tetragonal Rb2NaLaSb2 (P-4m2) by r²SCAN → unit-cell volume (Z = 1) 246.2 Å³
Ni2AlB2 (P2/m) by SevenNet-l3i5 (machine-learned potential) → unit-cell volume (Z = 1) 47.62 Å³
trigonal Ag7Au2 (P-31m) by r²SCAN → unit cell volume 155.9 Å³, number of formula units Z 1
NbZn2Al (P42/mmc) by r²SCAN → volume of the conventional unit cell 120.4 Å³, number of formula units Z 2
Sb2PTe3 (Cm) by r2SCAN+D3(BJ) → unit cell volume 1449 Å³, number of atoms in the cell 48
tetragonal ScTiAl6 (P4/mmm) by GGA-PBEsol → unit cell volume 129.0 Å³, number of atoms in the cell 8, volume per atom 16.12 Å³
monoclinic Zn2SiF8 (C2/m) by r2SCAN+D3(BJ) → cell volume V (22 atoms) 234.6 Å³
triclinic SiSO4 (P1) by r2SCAN+rVV10 → unit cell volume 676.1 Å³, number of formula units Z 9
rhombohedral MnNiTe2 (R-3m) by GGA-PBEsol → unit cell volume (hexagonal axes) 237.2 Å³, number of atoms in the cell 12, volume per atom 19.77 Å³
hexagonal LuHS (P-6m2) by r²SCAN → volume of the unit cell 41.97 Å³, number of atoms in the cell 3
tetragonal La3PbN2 (I4/mmm) by mBEEF → cell volume 293.5 Å³, number of atoms in the cell 12, volume per atom 24.46 Å³
CsCuSe (Pmma) by HSEsol → volume of the unit cell 194.6 Å³, number of formula units Z 2
hcp Nb (P63/mmc) by AM05 → cell volume V 35.88 Å³, number of atoms in the cell 2
orthorhombic Gd2Ir3Pb5 (Cmc21) by PBE+U → volume of the unit cell 949.2 Å³, number of formula units Z 4
monoclinic CaLa2CoO6 (P21/c) by r²SCAN → volume of the unit cell (Z = 2) 256.0 Å³
cubic Li3Au (Fm-3m) by PBE+D4 → cell volume V (16 atoms) 241.8 Å³